formula; space group; method; unit cell volume (Z = 2) [Å³]; volume per atom [Å³]
Ga₃PSb₂; Imm2; PBE+D3; 314.5; 26.21